First-principles data

Formula, Symmetry, Method, Remark, Result
In5La2Rh4Zn, Cmmm, hybrid DFT (HSE06), -, volume of the unit cell 503.9 Å³; number of formula units Z 2
C7H13InO2, P-1, r2SCAN+rVV10, -, cell volume V 429.6 Å³; number of atoms in the cell 46
MgRh4TiZn2, P4/mmm, DFT (r2SCAN), -, unit cell volume 110.8 Å³; number of atoms in the cell 8
Ge2HfN8Si3, Cc, PET-MAD-S 1.6 (machine-learned potential), -, unit-cell volume 673.1 Å³; number of formula units Z 4
Sc10Ge4N3, I4/mmm, DFT (r2SCAN), -, cell volume V (Z = 2) 585.1 Å³; volume per atom 17.21 Å³
CGe7Pb2Si6, P3m1, PET-OMat-S (machine-learned potential), -, unit cell volume (Z = 1) 363.5 Å³
SSeTe2Zn4, P3m1, PBEsol+D3(BJ), -, volume of the unit cell 188.1 Å³; number of formula units Z 1
BaAu2Te2, Pnma, r2SCAN+rVV10, -, unit-cell volume (20 atoms) 576.4 Å³; volume per atom 28.82 Å³
Bi2CuDy2Rh2, P-4m2, DFT-PBEsol, -, cell volume V (7 atoms) 144.9 Å³
AlNb2O8Y, C2, SevenNet-0 (machine-learned potential), -, unit cell volume (24 atoms) 270.2 Å³
CuNi2InSb, P3m1, DFT-PBEsol, -, cell volume (Z = 1) 77.78 Å³; volume per atom 15.56 Å³
alpha-thorium dicarbide, -, DFT-PBE, -, conventional cell volume 187.7 Å³; number of formula units Z 4
NiPdSi4, R-3m, DFT-PBE, -, unit cell volume (hexagonal axes) 269.8 Å³; number of atoms in the cell 18
K4Na4SiGe3As8, C2, PET-OMAD-S (machine-learned potential), -, unit cell volume (40 atoms) 1102 Å³
As3Ga6P2Sb, Cm, DFT (r2SCAN), -, volume of the unit cell (Z = 2) 553.1 Å³
perovskite gadolinium scandate, -, vdW-DF3-opt2, -, conventional cell volume (Z = 4) 249.4 Å³; volume per atom 12.47 Å³
MgSiN2, R3m, DFT-PBE, -, "volume of the unit cell (hexagonal axes, 12 atoms) 133.4 Å³; volume per atom 11.12 Å³"
BeN2V, P63mc, DFT (r2SCAN), -, cell volume V 65.04 Å³; number of atoms in the cell 8
Br6Cs2CuIn, I4/mmm, HSEsol, -, unit-cell volume (20 atoms) 629.0 Å³
Br2LaS2Sb, P21/c, revPBE, it relaxed far from the starting structure, volume of the unit cell 1835 Å³; number of atoms in the cell 48
AgCoS2, R-3m, DFT (r2SCAN), -, "volume of the unit cell (hexagonal axes, Z = 3) 205.9 Å³"
ordered Zr2Al0.5In0.5, Pm, DFT (r2SCAN), -, volume of the conventional unit cell 128.9 Å³; number of atoms in the cell 6
Ge2Sn, P-3m1, PET-MAD-S 1.6 (machine-learned potential), -, unit-cell volume 162.5 Å³; number of formula units Z 2
LiCdInSe3, P1, DFT (LDA), -, volume of the conventional unit cell 154.3 Å³; number of formula units Z 1